Ca6Ge2O (P21/c), interstitial Ag; r2SCAN, against HSE06's band edges; donor ionization energy 0.25 eV; acceptor level above the VBM 0.71 eV; distance of the deepest charge transition level from the closer band edge 0.25 eV
hafnium titanate (P-1, #2), O self-interstitial; r2SCAN, against HSE06's band edges; donor ionization energy 3.66 eV; acceptor level above the VBM 2.17 eV; distance of the deepest charge transition level from the closer band edge 2.17 eV
Pd1 Se3 Si1 (C2/m, #12), S interstitial; r2SCAN+rVV10, against HSE06's band edges; donor ionization energy 1.59 eV; acceptor level above the VBM 1.67 eV; distance of the deepest charge transition level from the closer band edge 0.24 eV
Ba2Bi2O5 (P21/c), interstitial Ni; r2SCAN, against HSE06's band edges; donor ionization energy 0.78 eV; distance of the deepest charge transition level from the closer band edge 1.36 eV
CuSCN (P63mc), Sn on S's site; r2SCAN, against HSE06's band edges; donor ionization energy 2.35 eV; acceptor level above the VBM 1.99 eV; distance of the deepest charge transition level from the closer band edge 1.21 eV
Ga4SnO8 (C2/m), interstitial Al; a hydrogen-like model (on r2SCAN's band mass) (remark: a hydrogen-like estimate); donor ionization energy 0.04 eV
Li1 O13 Sn3 Ta1 Zr2 (P2_1, #4), H interstitial; r2SCAN, against HSE06's band edges; donor ionization energy 0.75 eV; distance of the deepest charge transition level from the closer band edge 0.75 eV; ΔE_form(H_i, q = +1, EF = E_VBM) for a H2 gas reservoir -2.83 eV
Bi2ZrO5 (Pnma), interstitial Co; r2SCAN, against HSE06's band edges; donor ionization energy 0.65 eV; acceptor level above the VBM 2.04 eV; distance of the deepest charge transition level from the closer band edge 0.65 eV
Al2 Hf1 O5 (Cmcm, #63), As interstitial; r2SCAN, against HSE06's band edges; donor ionization energy 2.54 eV; acceptor level above the VBM 4.28 eV; distance of the deepest charge transition level from the closer band edge 3.22 eV
Sc2Ti2O7 (C2/m), Mn on Sc's site; r2SCAN, against HSE06's band edges; donor ionization energy 2.99 eV; acceptor level above the VBM 3.05 eV; distance of the deepest charge transition level from the closer band edge 2.44 eV
Be4PoTe3 (Pmn21), interstitial H; r2SCAN, against HSE06's band edges; donor ionization energy 2.12 eV; acceptor level above the VBM 0.55 eV; distance of the deepest charge transition level from the closer band edge 0.55 eV; E_f(H_i⁺, EF = E_VBM) 1.60 eV
As1 Cd2 Ge2 P3 (C2, #5), Sb substituting for Ge; r2SCAN, against HSE06's band edges; donor ionization energy 0.08 eV; distance of the deepest charge transition level from the closer band edge 0.08 eV